Calculated properties

## ScMnSi (P-62m)
r2SCAN meta-GGA results
unit cell volume (Z = 3): 148.1 Å³

## HT-LiCoO2
SevenNet-l3i5 (machine-learned potential) results
unit cell volume (hexagonal axes, 12 atoms): 91.32 Å³

## trigonal ordered Ge0.25Si0.75 (No. 164)
GFN1-xTB (tight binding) results
unit cell volume (8 atoms): 180.5 Å³

## triclinic CuPtF6 (No. 2)
r2SCAN meta-GGA results
unit cell volume (16 atoms): 193.9 Å³